compound  symmetry  method  cell volume V (5 atoms) [Å³]  volume per atom [Å³]
AcCrO₃  Pm3̄m, No. 221  r2SCAN  60.95  12.19